Computed values

- Cs2YbBrCl3 (I4mm): r2SCAN+rVV10 mean atomic volume 35.6 Å^3/atom
- Ag3BiSe4 (P-43m): PET-OMAD-S (machine-learned potential) mean atomic volume 27.3 Å^3/atom
- Mg2Zr2Pd3 (R3m): r²SCAN mean atomic volume 19.0 Å^3/atom
- NaCuSe2 (Cccm): r²SCAN mean atomic volume 20.5 Å^3/atom